With r2SCAN, we obtain for hexagonal Sc3RuCoAl3Ga in P-6, No. 174 a conventional cell volume (Z = 1) of 149.7 Å³ and a volume per atom of 16.63 Å³. With SevenNet-0 (machine-learned potential), we obtain for tetragonal Cs2InH4F in P4/mmm, No. 123 a volume of the unit cell of 189.8 Å³ and a number of atoms in the cell of 8.